Simulation summary

RhO(OH) (Pmn21) by DFT-HSE06 => theoretical energy band gap 2.77 eV
Cu2CdSiSe4 (I-4) by DFT-PBE => theoretical lowest direct bandgap 0.472 eV
Ti3Te4 (C2/m) by PET-OMat-S (machine-learned potential) => E_f -0.73 eV per atom
ScRh2In (Fm-3m) by DFT-PBEsol => e-ph-limited resistivity at 300 K, minimised over current direction 9.02 μΩ cm, electrical resistivity anisotropy ratio (max/min) 1.00, phonon-limited electrical resistivity at 77 K from the Ziman formula 1.36 μΩ cm, temperature coefficient of the phonon-limited resistivity at 300 K 0.36 % per K, electron momentum relaxation time at 300 K (Drude model) 57.3 fs, plasma frequency (PBEsol) 3.08 eV
Lu2ZnS4 (Fd-3m) by a calculation of effective masses (r2SCAN on HSE06's structure, without spin-orbit coupling) => effective hole mass mh* along the direction of smallest mass 0.89 m_0, hole effective mass in the heaviest direction 0.89 m_0, separation ΔE between the top valence band and the next lower band at the hole band edge 0.00 eV, minimum energy separation to the next conduction band for states near the CBM 1.41 eV, minimum energy spacing between the highest and second-highest valence bands near the band edge 0.00 eV, r2SCAN mean effective mass m* of the heavier carrier type 0.89 m_0
NaRuO2F2 (I41md) by DFT-r2SCAN => D_calc 4.63 g/cc, cohesive energy 4.32 eV per atom
Y2CdO4 (Fd-3m) by r2SCAN+U => D_calc 5.44 g/cc, E_hull (compound itself excluded from the hull) 82 meV atom⁻¹
MgGeN2 (R3m), +1.5% isotropic strain within the (0001) plane by DFT-PBEsol (remark: doubtful) => shortest Ge–neighbor distance in the first coordination shell 1.764 Å, longest Ge bond length in the first coordination shell 1.764 Å
D022 TiAl3, pressurized to 9 GPa by EAM (force field) (remark: doubtful: it relaxed to a cell whose proportions differ from the given one's by over 8%) => volume per atom 15.6 Å³/atom
Tl4SiS4 (I-4) by r2SCAN+rVV10 => D_calc 6.70 g/cc, cohesive energy 3.55 eV per atom; vs lab value: Tl4SiS4 (monoclinic): density 6.59 g/cm³ (calculated from lattice parameters, X-ray)
Pb2Cu2F15 (P-1) by DFT-PBE => highest magnetic moment on any atom 0.75 Bohr magnetons, saturation magnetic polarisation Js 0.00 T, energy gain of the FM state over the most stable alternative spin configuration -1 meV per magnetic atom
CuBiCl4 (C2/m) by PBE+D3(BJ) => volume per atom 25.4 Å³/atom